At the r2SCAN+U level, rhombohedral Fe2CrO3F3 in R-3 shows a mass density of 4.31 g/cc and an energy above the lowest-energy combination of other phases of 58 meV atom⁻¹.